Simulation summary

According to r2SCAN, SrZn2As2 (space group P-3m1, no. 164) has a mean static permittivity of 18.2, a mean polar phonon of 27 meV and a mean phonon of 17 meV.
At the r2SCAN level, ordered Mg0.75Hg0.25S (space group Pmn21, no. 31) shows a mean static permittivity of 8.3, a mean polar phonon of 36 meV and a mean phonon of 28 meV.